Simulation summary

According to DFT (r2SCAN), the Nb-Mo-Ru compound Nb4Mo3Ru (Pmmm) has a formation energy of -0.2 eV per atom. At the r2SCAN+rVV10 level, the barium lead bromide BaPb2Br6 (P-31m) shows a formation energy of -1.5 eV per atom. According to DFT (r2SCAN), Y2NiPd (P21/m) has a formation energy of -0.6 eV per atom. At the hybrid DFT (HSE06) level, the Ir-Co-Ag compound IrCo4Ag (P3m1) shows a formation energy of 0.0 eV per atom. According to rev-vdW-DF2, the barium zinc silicide BaZnSi (P4/nmm) has a formation energy of -0.4 eV per atom. At the r2SCAN+rVV10 level, Pb3Sn2S2Se3 (R3m) shows a formation energy of -0.6 eV per atom. At the r2SCAN+rVV10 level, the silver platinum molybdenum telluride Ag2PtMoTe6 (P-31m) shows a formation energy of 0.0 eV per atom. At the DFT (r2SCAN) level, the Mg-Ir-Ag-Zn compound MgIrAgZn (F-43m) shows a formation energy of -0.2 eV per atom. At the r2SCAN+U level, CuNbO3F (P-1) shows a formation energy of -2.4 eV per atom. At the hybrid DFT (HSE06) level, the yttrium bismuth sulfide YBiS (P4/nmm) (remark: doubtful: it includes the strain energy of another functional's geometry) shows a formation energy of -1.4 eV per atom. At the DFT (PBEsol) level, the manganese cobalt fluoride MnCoF6 (R-3) shows a formation energy of -2.1 eV per atom. According to DFT (r2SCAN), the rubidium sodium zinc phosphide RbNaZn2P2 (P4mm) has a formation energy of -0.5 eV per atom. According to DFT (PBEsol), Ta4CuAgAl6 (C2/m) has a formation energy of -0.2 eV per atom. According to DFT (r2SCAN), a random substitutional alloy of Mn0.25Fe0.75Pt (P4/mmm) (remark: One of its two starts of the spins gave no result, and may have been far lower, so its energies are only upper limits) has a formation energy of -0.4 eV per atom. According to DFT (PBEsol), the Ca-Ni-Ag-Zn compound CaNi2AgZn2 (P-3m1) has a formation energy of -0.1 eV per atom. According to DFT (r2SCAN), Sr2CaGe2N2 (P21/m) has a formation energy of -0.8 eV per atom.